FeB-type HfSi
functional: r2SCAN meta-GGA
conventional cell volume (8 atoms): 135.4 Å³
volume per atom: 16.92 Å³

B11 AgTi (space group P4/nmm)
functional: DFT-LDA
cell volume V: 63.96 Å³
number of formula units Z: 2